## Sn3FeCu2S8 (R-3m), T = 600 K
r²SCAN results
heat-carrier mean free path (median): 28 nm
median velocity of the phonons responsible for heat conduction: 2.6 km/s
median lifetime of heat-carrying phonons: 9.5 ps

## GdSF (P4/nmm), at 600 K
r²SCAN results
heat-carrier mean free path (median): 10 nm
median velocity of the phonons responsible for heat conduction: 2.6 km/s
median lifetime of heat-carrying phonons: 3.5 ps

## yttrium scandate (P6_3cm), T = 300 K
r²SCAN results
heat-carrier mean free path (median): 69 nm
median velocity of the phonons responsible for heat conduction: 3.9 km/s
median lifetime of heat-carrying phonons: 18 ps

## PdRuZr2Sb2 (I-42d), T = 300 K
r²SCAN results
heat-carrier mean free path (median): 55 nm
median velocity of the phonons responsible for heat conduction: 2.6 km/s
median lifetime of heat-carrying phonons: 18 ps

## MoWSe2S2 (P-3m1), T = 600 K
r2SCAN+rVV10 results
heat-carrier mean free path (median): 100 nm
median velocity of the phonons responsible for heat conduction: 2.9 km/s
median lifetime of heat-carrying phonons: 26 ps

## AlB2-type scandium diboride, T = 600 K
r²SCAN results
heat-carrier mean free path (median): 39 nm
median velocity of the phonons responsible for heat conduction: 6.2 km/s
median lifetime of heat-carrying phonons: 6.2 ps

## Mn2GeS4 (Pnma), at 300 K
r²SCAN results
heat-carrier mean free path (median): 35 nm
median velocity of the phonons responsible for heat conduction: 2.7 km/s
median lifetime of heat-carrying phonons: 11 ps

## PtCu2Y2Ba3O10 (C2/m), T = 600 K
r²SCAN results
heat-carrier mean free path (median): 11 nm
median velocity of the phonons responsible for heat conduction: 2.4 km/s
median lifetime of heat-carrying phonons: 4.5 ps

## hexagonal InFeO3, T = 600 K
r2SCAN+U results
heat-carrier mean free path (median): 25 nm
median velocity of the phonons responsible for heat conduction: 3.3 km/s
median lifetime of heat-carrying phonons: 6.4 ps

## CrGeWO6 (P4_2nm), T = 600 K
r2SCAN+U results
heat-carrier mean free path (median): 60 nm
median velocity of the phonons responsible for heat conduction: 3.7 km/s
median lifetime of heat-carrying phonons: 14 ps

## Er3O2F5 (Pnma), T = 300 K
r²SCAN results
heat-carrier mean free path (median): 22 nm
median velocity of the phonons responsible for heat conduction: 2.5 km/s
median lifetime of heat-carrying phonons: 7.9 ps

## alpha-yttrium pyrosilicate, T = 600 K
r²SCAN results
heat-carrier mean free path (median): 3.2 nm
median velocity of the phonons responsible for heat conduction: 2.6 km/s
median lifetime of heat-carrying phonons: 1.2 ps

## CrInZnSe4 (Imma), T = 600 K
r²SCAN results
heat-carrier mean free path (median): 45 nm
median velocity of the phonons responsible for heat conduction: 2.2 km/s
median lifetime of heat-carrying phonons: 18 ps

## RuMgLaSrO6 (Pc), T = 300 K
r²SCAN results
heat-carrier mean free path (median): 55 nm
median velocity of the phonons responsible for heat conduction: 3.2 km/s
median lifetime of heat-carrying phonons: 13 ps

## stannite-type FeCu2GeS4, T = 300 K
r²SCAN results
heat-carrier mean free path (median): 170 nm
median velocity of the phonons responsible for heat conduction: 2.7 km/s
median lifetime of heat-carrying phonons: 59 ps

## V4SrBaN8 (P-31m), T = 600 K
r²SCAN results
heat-carrier mean free path (median): 15 nm
median velocity of the phonons responsible for heat conduction: 3.0 km/s
median lifetime of heat-carrying phonons: 5.5 ps